Computed values

Pt4Pd6LiNi (I4/mmm, tetragonal) | BEEF-vdW | volume of the unit cell (24 atoms): 361.1 Å³